DFT results

1. trigonal CaInPuBr6 (space group P-31c, no. 163): r²SCAN+U unit cell volume 680.8 Å³, number of formula units Z 2, volume per atom 37.82 Å³